Calculated properties

CdI2-type platinum(IV) selenide
functional: r2SCAN+D3
exfoliation energy: 26.6 meV/Å²

CoPt3Te8 (C2/m)
functional: r2SCAN+rVV10
exfoliation energy: 33.7 meV/Å²
exfoliation energy: 154 meV/atom
exfoliation energy from a better stacking: 34.0 meV/Å²
layer states at Fermi level: 0.21 per eV per atom
layer work function: 5.00 eV

NbCrS$_{5}$ (P2$_{1}$/m)
functional: r2SCAN+rVV10
exfoliation energy: 26.3 meV/Å²
exfoliation energy: 63 meV/atom
layer states at Fermi level: 0.33 per eV per atom
layer work function: 5.20 eV
layer net moment: 2.57 μB per formula unit

ZrVTe4 (C2/m)
functional: r2SCAN+rVV10
exfoliation energy: 21.5 meV/Å²
exfoliation energy: 91 meV/atom
exfoliation energy from a better stacking: 22.1 meV/Å²
layer states at Fermi level: 0.36 per eV per atom
layer work function: 5.22 eV

RhSrB (P4/nmm)
functional: r2SCAN+rVV10
exfoliation energy: 61.6 meV/Å²
exfoliation energy: 154 meV/atom
layer states at Fermi level: 0.42 per eV per atom
layer work function: 3.17 eV
layer thickness between outermost nuclei: 4.98 Å

ZrOTe (P4/nmm)
functional: r2SCAN+rVV10
exfoliation energy: 21.8 meV/Å²

GdHBrF (R$\bar{3}$m)
functional: r2SCAN+rVV10
exfoliation energy: 14.4 meV/Å²
exfoliation energy: 23 meV/atom
layer ionisation energy: 7.69 eV
layer electron affinity: 3.89 eV

Te3SeO8 (P-1)
functional: r2SCAN+rVV10
exfoliation energy: 27.5 meV/Å²
exfoliation energy without the dispersion term: 10.8 meV/Å²